{"compound": "tetragonal Zr₄ZnAs", "space_group": "P4/mcc", "method": "DFT-r2SCAN", "C_abs/V of a small sphere in water (400–700 nm) [μm²/μm³]": 17, "C_abs/V of a small sphere in water (700–1350 nm) [μm²/μm³]": 5.2}
{"compound": "orthorhombic Sc₃AlB₄", "space_group": "Pmmm", "method": "DFT-r2SCAN", "C_abs/V of a small sphere in water (400–700 nm) [μm²/μm³]": 15, "C_abs/V of a small sphere in water (700–1350 nm) [μm²/μm³]": 8.1}
{"compound": "orthorhombic Y₃Au₄Si₄", "space_group": "Immm", "method": "DFT-r2SCAN", "C_abs/V of a small sphere in water (400–700 nm) [μm²/μm³]": 12, "C_abs/V of a small sphere in water (700–1350 nm) [μm²/μm³]": 4.8}
{"compound": "tetragonal CaNi₂GeSi", "space_group": "I4mm", "method": "DFT-r2SCAN", "C_abs/V of a small sphere in water (400–700 nm) [μm²/μm³]": 24, "C_abs/V of a small sphere in water (700–1350 nm) [μm²/μm³]": 7.6}
{"compound": "hexagonal Mg₃NiAl₃Si₂", "space_group": "P-62m", "method": "DFT-r2SCAN", "C_abs/V of a small sphere in water (400–700 nm) [μm²/μm³]": 9.1, "C_abs/V of a small sphere in water (700–1350 nm) [μm²/μm³]": 2.9}
{"compound": "cubic TiRhCuZn", "space_group": "F-43m", "method": "DFT-r2SCAN", "C_abs/V of a small sphere in water (400–700 nm) [μm²/μm³]": 11, "C_abs/V of a small sphere in water (700–1350 nm) [μm²/μm³]": 6.3}
{"compound": "hexagonal Zr₂Rh₃Al", "space_group": "P6₃/mmc", "method": "DFT-r2SCAN", "C_abs/V of a small sphere in water (400–700 nm) [μm²/μm³]": 11, "C_abs/V of a small sphere in water (700–1350 nm) [μm²/μm³]": 3.3}
{"compound": "cubic RuRhGa₂", "space_group": "Fm-3m", "method": "DFT-r2SCAN", "C_abs/V of a small sphere in water (400–700 nm) [μm²/μm³]": 16, "C_abs/V of a small sphere in water (700–1350 nm) [μm²/μm³]": 10}